At the r²SCAN level, MgAu2O4 (C2221) shows a compression modulus of 109 GPa.
At the r²SCAN level, Y3Ag2Al (P4/mmm) shows a compression modulus of 70 GPa.
According to r2SCAN+rVV10, C6H12N2O4Pd (P-1) has a compression modulus of 18 GPa.
At the r²SCAN level, monoclinic BaSn2F6 (C2/c) shows a compression modulus of 29 GPa.
According to PBEsol, tetragonal Sc3Ir2Zn (P4/mmm) has a compression modulus of 132 GPa.
According to r2SCAN+rVV10, tetragonal CSe2 (carbon diselenide) (I-42d) has a compression modulus of 51 GPa.
According to r²SCAN, Y2Pt2Au (P4/mbm) has a compression modulus of 114 GPa.
At the r²SCAN level, tetragonal La2Pd4Al3Sn (P-4m2) shows a compression modulus of 104 GPa.
According to r²SCAN, monoclinic Sr2InRuO6 (P21/c) has a compression modulus of 160 GPa.
At the PBEsol level, LiSAF (LiSAF) shows a compression modulus of 63 GPa.
At the r2SCAN+rVV10 level, rhombohedral In3Te4 (R-3m) shows a compression modulus of 26 GPa.
Experiment gives FeF2 (P42/mnm) a bulk modulus of 100 GPa. At the r2SCAN+U level, monoclinic FeF2 (iron(II) fluoride) (C2/m) shows a compression modulus of 53 GPa.
According to r²SCAN, hexagonal BaCu2Au3 (P6/mmm) has a compression modulus of 90 GPa.
According to r²SCAN, tetragonal Ni6AlSn (P4/mmm) has a compression modulus of 192 GPa.
According to PET-OMAD-S (machine-learned potential), monoclinic LuScIn2N4 (P2/m) has a compression modulus of 192 GPa.
At the r²SCAN level, monoclinic Fe3Co7 (C2/m) shows a compression modulus of 201 GPa.
According to r²SCAN, tetragonal LaCuGa2Al (I-4m2) has a compression modulus of 88 GPa.
At the r2SCAN+rVV10 level, Rb2MnF8 (Pnma) shows a compression modulus of 28 GPa.
According to PET-OMAD-S (machine-learned potential), trigonal GaAlAsSb (P3m1) (lattice parameters set to GaAlPSb values) has a compression modulus of 72 GPa.
According to r²SCAN, monoclinic Zn2Sn2Sb3P (C2) has a compression modulus of 53 GPa.
At the r²SCAN level, tetragonal Ga2GeTe (I-42d) shows a compression modulus of 53 GPa.
According to r²SCAN, tetragonal MgNb4Rh5 (P4/mmm) has a compression modulus of 200 GPa.
According to PBEsol, La2PtPd (R-3m) has a compression modulus of 75 GPa.
At the r²SCAN level, tetragonal SrIr4Sn6 (I-42m) shows a compression modulus of 128 GPa.